InAlP2 (space group Cm), neutral P-on-In antisite (site 1 of 3), relative to the pure elements, supercell of 36 atoms by PBEsol → formation energy E_f 1.96 eV
vanadium aluminum carbide (0001) contact to tungsten diselenide (0001) by r²SCAN+rVV10 with HSE06 band edges (remark: this method failed a lab check: a barrier's change between two metals on one substrate) → Schottky barrier Φn 0.50 eV, Schottky barrier Φp 0.91 eV